DFT results

- Ba5Sn2Sb in I4/mcm, 121Sb Mössbauer spectrum: DFT-r2SCAN isomer shift against InSb (Sb) 1.05 mm/s, quadrupole coupling (Sb) -1.99 mm/s, field gradient Vzz (Sb) 4.54 ×10²¹ V/m², field gradient's asymmetry (Sb) 0.00
- potassium silver arsenide K₃Ag₃As₂ in R3̄m, As monovacancy: r²SCAN+rVV10 with HSE06 band edges transition level above valence band (+1/0) 1.49 eV, transition level below conduction band (+1/0) 0.15 eV
- Bi2Al4O9 in Pbam, Cr substituting for Al (4-fold site), 1 in 8: DFT-PBEsol substitution energy 4.19 eV
- NaRuO3 in R-3c: DFT-HSE06 largest spin moment on one atom 1.645 μB
- strontium manganese tin oxide Sr₂Mn₂SnO₈ in C2/m: r²SCAN+U and HSE06 static dielectric constant 12.2
- BSF in P-3m1: optB86b-vdW barrier to sliding 0.90 meV/Å², barrier to sliding, at the harder gap if there are two 1.17 meV/Å²
- hafnium tin telluride HfSnTe₄ in Cmc2₁: r²SCAN+rVV10 and r²SCAN hole Frohlich coupling 0.354, hole polaron binding 5.3 meV, hole polaron mass 0.39 m_e, mean longitudinal polar phonon 15 meV
- Ti4Cu2In5 in P2/m: DFT-r2SCAN elastic constant (C44) 68.1 GPa, elastic constant (C55) 54.5 GPa, elastic constant (C66) 76.5 GPa, elastic constant (C15) -15.5 GPa, elastic constant (C25) -0.5 GPa, elastic constant (C35) 3.8 GPa
- Y3Mg3CuAgAu in P-6: DFT-r2SCAN computed band gap 0.00 eV
- intermetallic NiPtGa₄ in P4/mmm: DFT-r2SCAN volume 16.1 Å³/atom
- IrRh5Pt2Al8 in Fmmm: PET-OMat-S (machine-learned potential) formation energy -1.02 eV/atom
- LiCl(100)/ScAlO₃(001) heterojunction: r²SCAN+rVV10 with HSE06 band edges valence offset (film less substrate) -0.547 eV, conduction offset (film less substrate) 0.811 eV
- intermetallic Ca₂Mg₃ in P4/mmm: DFT-r2SCAN (remark: metallic, and in good metals electrons carry most of the heat) bulk over shear modulus 1.99, longitudinal sound speed 5.22 km/s, transverse sound speed 2.86 km/s, mean sound speed 3.19 km/s, Debye temperature 308 K, minimum lattice thermal conductivity 0.64 W/(m K)
- RuSe₂(100)/MgSiAs₂(001) heterojunction: r²SCAN+rVV10 with HSE06 band edges valence offset (film less substrate) -0.130 eV, conduction offset (film less substrate) -0.660 eV
- intermetallic FeCo₈Ir₂ in C2/m: DFT-r2SCAN magnetisation 1.75 T, spin polarisation at Fermi level -59 %
- (101̄0)-oriented intermetallic CaHgSn surface in P6₃mc, 8.3 Å film: r²SCAN+SOC (remark: doubtful: it includes the strain energy of another functional's geometry) surface energy 0.99 J/m2
- Zr₃SiO₈ in I4̄2m: DFT-HSE06 volume 10.6 Å³/atom
- indium chloride InCl₃ in C2/m, hole transport: r²SCAN + SOC Seebeck coefficient at 300 K (doping 1e+18 per cm³) 717 μV/K, Seebeck coefficient at 300 K (doping 1e+19 per cm³) 519 μV/K, Seebeck coefficient at 300 K (doping 1e+20 per cm³) 327 μV/K, Seebeck coefficient at 300 K (doping 1e+21 per cm³) 159 μV/K
- hafnium silicide Hf₅Si₃ in P6₃/mcm: PBEsol + SOC plasma energy (a) 2.5 eV, plasma energy (c) 3.4 eV
- barium tantalum arsenide Ba₂TaAs₃ in Cmce: r²SCAN+rVV10 volume 32.2 Å³/atom
- intermetallic BaMgIrIn₂ in P4/mmm: DFT-r2SCAN interband ε2 (0.5 eV) 8.3, interband ε2 (0.75 eV) 7.4, interband ε2 (1 eV) 8.2, interband ε2 (1.25 eV) 10, interband ε2 (1.5 eV) 12, interband ε2 (2 eV) 16
- indium aluminum phosphide InAl₂P₃ in Cmc2₁: DFT-HSE06 computed band gap 2.53 eV
- CdI2-type MnI₂: DFT-HSE06 sizes of the largest moments within atomic spheres (Mn) 4.63 μB [experimental value: ordered moment = 4.6 μB (trigonal, for Mn, 1.3 K)]
- rhodium manganese telluride RhMn₃Te₈ in R3̄m, two-dimensional structure, 2 layers: rVV10 cleavage energy 0.50 J/m2
- Zr₂Mo₂C₃N in R3̄m: DFT-PBEsol density of states within about 0.2 eV of the Fermi level 0.373 states/eV per atom
- amorphous La2O3, Yb on La's site, mean over sites: DFT-HSE06 (remark: this method missed its lab check; a learned potential made the glass; often inside a band) vertical level above valence band (charge 0 to -1) 5.21 eV, vertical level below conduction band (charge 0 to -1) -0.45 eV
- intermetallic BaSrPd in F4̄3m: DFT-HSE06 computed band gap 0.00 eV
- calcium yttrium cobalt phosphide Ca₃YCo₈P₈ in P4/mmm: DFT-r2SCAN shear modulus 94.8 GPa, Young's modulus 222 GPa, Poisson ratio 0.17, density 5.53 g/cm³, hydrostatic bulk modulus 109 GPa, universal anisotropy index 0.44
- SrAg2GeS4 in Pmn21: DFT-PBEsol electron effective mass 0.20 m_e
- intermetallic SrAl₂PtPb in I4mm: DFT-HSE06 computed band gap 0.00 eV
- niobium selenide Nb₂Se₃ in P2₁/m: DFT-PBEsol formation energy -0.92 eV/atom
- YMgRhCu in F-43m: DFT-r2SCAN plasma frequency 5.70 eV, rms Fermi velocity 5.88 ×10⁵ m/s, resistivity times mean free path 9.55 ×10⁻¹⁶ Ω m²